Calculated properties

Li₂MgI₄ (Cmmm, orthorhombic) by PET-OMAD-S+D3(BJ) (machine-learned potential) -> bulk modulus K 23 GPa
Ca₅Sb₃ (P6₃/mcm, hexagonal) by r2SCAN+rVV10 -> bulk modulus K 41 GPa
TiRhAu4 (Cm) by DFT (r2SCAN) -> bulk modulus K 146 GPa
Ca₃PdGa₃Si₂ (P6̄2m, hexagonal) by DFT (r2SCAN) -> bulk modulus K 70 GPa
Au₂CdGeS₃Te (Cm, monoclinic) by MACE-MPA-0 (machine-learned potential) -> bulk modulus K 20 GPa
(ClOF₂)(PF₆) (Pna2₁, orthorhombic) by r2SCAN+rVV10 -> bulk modulus K 18 GPa
VCrTi₂Ta₂C₆ (C2, monoclinic) by PET-OMat-S (machine-learned potential) -> bulk modulus K 266 GPa
K₂MgI₄ (Cmmm, orthorhombic) by DFT-PBEsol -> bulk modulus K 11 GPa
YTa₃O₉ (P2₁/m, monoclinic) by r2SCAN+rVV10 -> bulk modulus K 154 GPa
zinc bromide (I4₁/acd, tetragonal) by r2SCAN+rVV10 -> bulk modulus K 14 GPa
ordered Hf₀.₂₅Ti₀.₇₅N (Cmmm, orthorhombic) by DFT (r2SCAN) -> bulk modulus K 285 GPa
Cu₂CdSiSeS₃ (Cm, monoclinic) by DFT (r2SCAN) -> bulk modulus K 78 GPa
Sc₂V₄O₉ (P2/c, monoclinic) by r2SCAN+U -> bulk modulus K 207 GPa
ordered Mo₀.₅W₀.₅Al₅ (P312, trigonal) by EAM (force field) -> bulk modulus K 69 GPa
ordered TiMnRhGe₀.₅Si₀.₅ (P4̄m2, tetragonal) by DFT (r2SCAN) -> bulk modulus K 231 GPa
Pb₃S₂Br₂ (C2/m, monoclinic) by DFT-PBEsol -> bulk modulus K 17 GPa
silica (Pnma, orthorhombic) by DFT (r2SCAN) -> bulk modulus K 44 GPa [experimental value: SiO2 (amorphous, fused silica): bulk modulus 36.6 GPa]
Sr3V5O12 (Ia-3d) by r2SCAN+U -> bulk modulus K 129 GPa
La2RhIn8 (P4/mmm) by DFT (r2SCAN) -> bulk modulus K 65 GPa
Nb₂CoIrSn₂ (Pm, monoclinic) by DFT (r2SCAN) -> bulk modulus K 176 GPa
Mg₂Ni₃Zn (P6₃/mmc, hexagonal) by DFT (r2SCAN) -> bulk modulus K 122 GPa
AuGe₃Te₄ (Amm2, orthorhombic) by r2SCAN+rVV10 -> bulk modulus K 59 GPa
Mg2B2O5 (P21/c) by DFT (r2SCAN) -> bulk modulus K 128 GPa
ordered HgSe₀.₂₅Te₀.₇₅ (P4̄m2, tetragonal) by DFT-PBEsol -> bulk modulus K 44 GPa
AsFCl₂ (Cm, monoclinic) by r2SCAN+D3(BJ) (remark: doubtful: it relaxed to a cell whose proportions differ from the given one's by over 8%) -> bulk modulus K 9 GPa
YIrIn (C2/m, monoclinic), same cell size and shape as YCoIn by DFT (r2SCAN) -> bulk modulus K 133 GPa
half-Heusler VRuSb by DFT (r2SCAN) -> bulk modulus K 176 GPa
Hf₂Mo₂CN₂ (Imm2, orthorhombic) by PET-OMat-S (machine-learned potential) -> bulk modulus K 242 GPa
BaIrSnGe₂ (I4mm, tetragonal) by DFT (r2SCAN) -> bulk modulus K 87 GPa
manganese metagermanate (Pmma, orthorhombic) by r2SCAN+U -> bulk modulus K 192 GPa
C16H13N3 (P-1) by r2SCAN+rVV10 -> bulk modulus K 13 GPa
Nb₂AuC (P6₃/mmc, hexagonal) by DFT (r2SCAN) -> bulk modulus K 204 GPa